Calculated properties

Crystal, Symmetry, Case, Theory, Result
MoFe14Ga intermetallic, Cmmm, -, r2SCAN, formation energy per atom 0.01 eV atom⁻¹
magnesium nickel oxide Mg3NiO4, I4/mmm, -, PBEsol, net magnetization 0.00 Bohr magnetons per atom
magnesium zinc nitride MgZn2N2, P-3m1, "neutral Mg vacancy defect, Mg-rich", r2SCAN, ΔE_f 2.70 eV
cotunnite HfO2, -, "Mo on the Hf site, on 1 of 8 sublattice sites", HSE06, substitution energy 5.98 eV